DFT results

Q: What does r²SCAN+rVV10 give for SrYBi (I4/mmm, no. 139)?
A: The formation enthalpy is -0.88 eV per atom.